Within GGA-PBEsol, ZnSO4 (space group No. 82) is found to have a cell volume V of 181.9 Å³ and a number of formula units Z of 2. Within r²SCAN, MoP2 (space group No. 205) is found to have a cell volume V (Z = 4) of 218.0 Å³. Within HSE, LaInO3 (space group No. 194) is found to have a cell volume V (Z = 2) of 156.0 Å³ and a volume per atom of 15.60 Å³. Within PET-OMat-S (machine-learned potential), Sn4Cd2S3Te3 (space group No. 156) is found to have a cell volume V (12 atoms) of 327.7 Å³ and a volume per atom of 27.31 Å³. Sb2S3 (space group No. 62) was studied in MACE-MPA-0+D3(BJ) (machine-learned potential), where its volume of the unit cell equals 479.6 Å³ and its number of formula units Z equals 4. SrCaTeO5 (space group No. 8) was studied in GGA-PBEsol, where its cell volume equals 252.2 Å³ and its number of formula units Z equals 2. Ca3Co3Fe2O12 (space group No. 230) was studied in r2SCAN+U, where its conventional cell volume equals 1874 Å³ and its number of formula units Z equals 8. Within r²SCAN, CaHg2Tl (space group No. 225) is found to have a volume of the conventional unit cell of 410.7 Å³, a number of formula units Z of 4 and a volume per atom of 25.67 Å³.